DFT results

Ba$_{5}$InGe$_{2}$ [I4/mcm] by r2SCAN → average QTAIM atomic volume of Ba 35.9 Å^3, average QTAIM atomic volume of In 68.1 Å^3, average QTAIM atomic volume of Ge 41.4 Å^3